With a dielectric-dependent hybrid + SOC, we obtain for the AgTaO3/PbTiO3 interface on PbTiO3(001) (remark: this method failed a lab check: barrier for electrons) a barrier height for electrons going from the first layer to the second layer of -0.358 eV. With a dielectric-dependent hybrid + SOC, we obtain for β-Ga2O3/β-Al0.25In0.5Ga1.25O3 on β-Al0.5In0.5GaO3(010) a barrier height for electrons going from the first layer to the second layer of -0.180 eV, a calculated Eg(first layer) of 4.80 eV and a calculated Eg(second layer) of 4.56 eV. Calculations on the ZnSSe (Se content 75%)/Ge interface on Ge(110) with HSE06 + SOC (remark: this method failed a lab check: barrier for electrons) yield a barrier height for electrons going from the first layer to the second layer of -0.023 eV. With HSE06 + SOC, we obtain for the InGaSb (In content 75%)/In0.4375Al0.4375Ga0.125Sb interface on In0.625Ga0.375Sb(001) a barrier height for electrons going from the first layer to the second layer of 0.507 eV, a barrier height for holes going from the first layer to the second layer of 0.195 eV, a calculated Eg(first layer) of 0.102 eV and a calculated Eg(second layer) of 0.805 eV. With HSE06 + SOC, we obtain for the AlGaAs (Al content 75%)/GaAs interface on GaAs(001) a barrier height for electrons going from the first layer to the second layer of -0.223 eV, a barrier height for holes going from the first layer to the second layer of -0.434 eV, a calculated Eg(first layer) of 1.961 eV and a calculated Eg(second layer) of 1.304 eV. With HSE06 + SOC, we obtain for the AlAsSb (Sb content 50%)/Al0.25Ga0.75As0.25Sb0.75 interface on InP(001) a barrier height for electrons going from the first layer to the second layer of 0.036 eV, a barrier height for holes going from the first layer to the second layer of -0.604 eV, a calculated Eg(first layer) of 1.566 eV and a calculated Eg(second layer) of 0.999 eV. Calculations on the SiSn (Sn content 9.375%)/SiGe (Ge content 28.125%) interface on Si(001) with HSE06 + SOC yield a barrier height for electrons going from the first layer to the second layer of 0.120 eV, a calculated Eg(first layer) of 0.693 eV and a calculated Eg(second layer) of 0.915 eV. Calculations on the K0.5Ag0.5TaO3/KTa0.5Nb0.5O3 interface on SrTiO3(001) with a dielectric-dependent hybrid + SOC (remark: this method failed a lab check: barrier for electrons) yield a barrier height for electrons going from the first layer to the second layer of -0.474 eV. With HSE06 + SOC, we obtain for Si0.65625Ge0.34375/Si0.8125Ge0.1875 on Si(001) a barrier height for electrons going from the first layer to the second layer of -0.057 eV, a barrier height for holes going from the first layer to the second layer of 0.162 eV, a calculated Eg(first layer) of 0.875 eV and a calculated Eg(second layer) of 0.980 eV. Calculations on the InGaAs (In content 75%)/InAlAs (In content 50%) interface on InP(001) with HSE06 + SOC yield a barrier height for electrons going from the first layer to the second layer of 0.643 eV, a barrier height for holes going from the first layer to the second layer of 0.337 eV, a calculated Eg(first layer) of 0.448 eV and a calculated Eg(second layer) of 1.43 eV. With a dielectric-dependent hybrid + SOC, we obtain for the K0.5Ag0.5TaO3/K0.5Na0.5TaO3 interface on K0.5Na0.5TaO3(001) (remark: this method failed a lab check: barrier for electrons) a barrier height for electrons going from the first layer to the second layer of 0.048 eV. Calculations on the Al0.6875Ga0.3125As0.4375Sb0.5625/InAlAs (In content 25%) interface on InP(001) with HSE06 + SOC yield a barrier height for electrons going from the first layer to the second layer of -0.249 eV, a barrier height for holes going from the first layer to the second layer of 0.519 eV, a calculated Eg(first layer) of 1.483 eV and a calculated Eg(second layer) of 1.753 eV. Calculations on Hg0.3125Mg0.6875S/Cd0.125Mg0.875S on GaAs(001) with HSE06 + SOC yield a barrier height for electrons going from the first layer to the second layer of 0.898 eV, a barrier height for holes going from the first layer to the second layer of 0.558 eV, a calculated Eg(first layer) of 2.594 eV and a calculated Eg(second layer) of 4.050 eV. Calculations on Zn0.3125Cd0.6875S0.25Se0.5625Te0.1875/GaP0.125Sb0.875 on In0.9375Al0.0625As(110) with HSE06 + SOC (remark: this method failed a lab check: barrier for electrons) yield a barrier height for electrons going from the first layer to the second layer of 0.483 eV. Calculations on the AlAsP (P content 37.5%)/AlGaAs (Al content 31.25%) interface on GaAs(001) with HSE06 + SOC yield a barrier height for electrons going from the first layer to the second layer of 0.314 eV, a barrier height for holes going from the first layer to the second layer of -0.531 eV, a calculated Eg(first layer) of 1.93 eV and a calculated Eg(second layer) of 1.72 eV. With HSE06 + SOC, we obtain for the GaAs/Al0.125Ga0.875As0.9375Sb0.0625 interface on GaAs(001) a barrier height for electrons going from the first layer to the second layer of 0.0516 eV, a barrier height for holes going from the first layer to the second layer of -0.0467 eV, a calculated Eg(first layer) of 1.30 eV and a calculated Eg(second layer) of 1.31 eV. With HSE06 + SOC, we obtain for the Ge/Si interface on Si0.03Ge0.97(001) a barrier height for electrons going from the first layer to the second layer of -0.765 eV, a barrier height for holes going from the first layer to the second layer of 0.536 eV, a calculated Eg(first layer) of 0.715 eV and a calculated Eg(second layer) of 0.486 eV. Measurements on the interface of Si with Ge find a conduction band offset of 0.15 eV (in size, n-N isotype heterojunction, C-V intercept) and a valence band offset of 0.74 eV (in size, Ge grown on Si, not strain-free). With a dielectric-dependent hybrid + SOC, we obtain for the SrHfO3/BiInO3 interface on BiInO3(001) (remark: this method failed a lab check: barrier for electrons) a barrier height for electrons going from the first layer to the second layer of -1.879 eV. Calculations on the KTaO3/Ba0.5Pb0.5Zr0.5Ge0.5O3 interface on Ba0.5Pb0.5Zr0.5Ge0.5O3(001) with a dielectric-dependent hybrid + SOC (remark: this method failed a lab check: barrier for electrons) yield a barrier height for electrons going from the first layer to the second layer of 1.183 eV. With HSE06 + SOC, we obtain for the In0.0625Ga0.9375As0.625Sb0.375/AlAs interface on GaAs(001) a barrier height for electrons going from the first layer to the second layer of 0.0201 eV, a barrier height for holes going from the first layer to the second layer of 1.18 eV, a calculated Eg(first layer) of 0.772 eV and a calculated Eg(second layer) of 1.97 eV. Calculations on the β-Ga2O3/β-(Al0.625Ga0.375)2O3 interface on β-Al0.5Ga1.5O3(−201) with a dielectric-dependent hybrid + SOC yield a barrier height for electrons going from the first layer to the second layer of 1.05 eV, a calculated Eg(first layer) of 5.16 eV and a calculated Eg(second layer) of 6.51 eV. With HSE06 + SOC, we obtain for In0.25Ga0.75As/GaAs0.75Sb0.25 on GaAs(001) a barrier height for electrons going from the first layer to the second layer of 0.262 eV, a barrier height for holes going from the first layer to the second layer of -0.271 eV, a calculated Eg(first layer) of 0.950 eV and a calculated Eg(second layer) of 0.941 eV. With HSE06 + SOC, we obtain for Cd0.4375Mg0.5625S0.9375Se0.0625/MgS on Cd0.4375Mg0.5625S0.9375Se0.0625(110) a barrier height for electrons going from the first layer to the second layer of 0.665 eV, a barrier height for holes going from the first layer to the second layer of 0.489 eV, a calculated Eg(first layer) of 3.14 eV and a calculated Eg(second layer) of 4.30 eV. Calculations on the SiGe (Ge content 3.125%)/Si interface on Si0.25Ge0.75(001) with HSE06 + SOC yield a barrier height for electrons going from the first layer to the second layer of -0.0211 eV, a barrier height for holes going from the first layer to the second layer of 0.0198 eV, a calculated Eg(first layer) of 0.629 eV and a calculated Eg(second layer) of 0.627 eV.